First-principles data

r2SCAN predicts that interstitial hydrogen segregated at the TiN(111)/GaN(10-10) interface (0.76 x 10^14 cm^-2) (remark: an idealized interface; this method failed its lab check on Si and Ge) has a ΔΦ_Bn (doped − undoped) of -0.02 eV. HSE06 predicts that Pt-for-Ni substitution at the NiSi/Si interface, NiSi(100) ∥ Si(111) (1.3 x 10^14 cm^-2) (remark: an idealized interface; the same calculation in r2SCAN failed its lab check) has a ΔΦ_Bn (doped − undoped) of 0.02 eV. r2SCAN predicts that interstitial chlorine segregated at the NiSi0.5Ge0.5(10-1)/Si0.5Ge0.5(111) interface (0.94 x 10^14 cm^-2) (remark: the Fermi level reaches a band edge; an idealized interface; this method failed its lab check) has a ΔΦ_Bn (doped − undoped) of 0.11 eV.